Compound	Space group	Case	Theory	Surface energy [J/m2]
hexagonal Ca₆Ga₂Pt	#189	(0001) facet	r²SCAN	0.61
orthorhombic AsBi₄Mg₅Se₁₅Y₁₅	#25	(001) facet	r2SCAN+rVV10	0.55